Simulation summary

| compound | symmetry | case | functional | remark | result |
|---|---|---|---|---|---|
| Ca5Ag4Ge | P4/mmm | - | DFT-r2SCAN | - | bulk modulus K 42 GPa |
| Nd10S19 | P4_2/n, tetragonal | H interstitial (H_{i}) | DFT-HSE06 | further charges may be stable; 4f levels left out | (+/-) transition level above the valence band 1.12 eV; (+/-) transition level below the conduction band 0.07 eV |
| Ca2Au3Al5 | Cmc2_1, orthorhombic | - | DFT-r2SCAN | metallic, and in good metals electrons carry most of the heat | B/G ratio 2.18; speed of longitudinal sound waves 4.48 km/s; transverse acoustic velocity 2.39 km/s; average acoustic velocity 2.67 km/s; Debye temperature 296 K; glass limit of κ_lat 0.72 W/(m·K) |
| AgCoS2 | P6_3/mmc, hexagonal | - | r2SCAN shifted to the HSE06 gap | - | calculated absorption onset energy minus bandgap 1.04 eV; photon energy at which the direct absorption coefficient reaches 10 μm⁻¹ 2.43 eV; direct contribution to the absorption coefficient at 589 nm 0.00 per μm; η_max of an ideal 0.5 μm thick solar cell (direct transitions only) 7.7 % |
| O63.64Zr18.18Al18.18 glass | - | C-on-O substitution (C_{O}), ⟨…⟩ over sites | DFT-HSE06 | this method failed its lab check; a learned potential made the glass | effective on-site correlation energy U at charge +1 0.25 eV; effective on-site correlation energy U at charge 0 0.43 eV; effective on-site correlation energy U at charge -1 -0.10 eV |
| YSc3P4 | Cmmm, orthorhombic | - | DFT-r2SCAN | - | bulk modulus K 98 GPa |
| MgZn4Se3Te2 | R3m, rhombohedral | (0001)-plane biaxial strain: -2% | DFT-PBEsol | - | frequency of the lowest Γ-point optical mode (negative values denote imaginary frequencies) 23.97 cm⁻¹ |
| FeCoAl2 | P4/mmm, tetragonal | neutral Co antisite on the Al site (Co_{Al}), 32-atom simulation cell, +2.25% equibiaxial strain parallel to (001) | DFT-PBEsol | - | mean density of states in a window of roughly ±0.4 eV centred on E_F 0.855 states/eV per atom; spin polarisation of the electronic states near the Fermi level -31.64 %; net magnetic moment of the simulation cell (spin only) 6.805 Bohr magnetons; largest atomic spin magnetic moment 1.815 Bohr magnetons |
| LaFe2AlO6 | Imm2, orthorhombic | - | DFT-PBEsol | - | net spin moment 0.59 μ_B/atom |
| Mn3SnC | Pm-3m, cubic | - | DFT-r2SCAN | - | normalized volume derivative of the magnetic moment, (V/M)(dM/dV) 1.01; bulk modulus B 94.2 GPa |
| CaAgO2 | Cmmm, orthorhombic | - | DFT-r2SCAN | - | Re ε_r at 633 nm wavelength -2.9; imaginary part of the dielectric function at 633 nm 4.0 |
| Zr3Cu4Si2 deposited on GaAs(110) | - | - | DFT-r2SCAN | - | energy per unit interface area 0.33 J/m^2 |
| PbBiVO5 | P-1 | at 5 GPa | DFT-HSE06 | - | calculated E_g (direct) 3.901 eV |
| Cd2OSe | I-42d | holes | HSE06+SOC | - | Seebeck coefficient S at T = 300 K and doping concentration 1e+18 cm⁻³ 565 uV/K; Seebeck coefficient S at T = 300 K and doping concentration 1e+19 cm⁻³ 370 uV/K; Seebeck coefficient S at T = 300 K and doping concentration 1e+20 cm⁻³ 192 uV/K; Seebeck coefficient S at T = 300 K and doping concentration 1e+21 cm⁻³ 76 uV/K |
| Ti2FeCo | P4/mmm, tetragonal | - | r2SCAN+SOC | - | spin magnetization 0.22 T |
| Ca4CuZn3 | Pmm2, orthorhombic | - | DFT-r2SCAN | - | calculated electronic band gap 0.00 eV |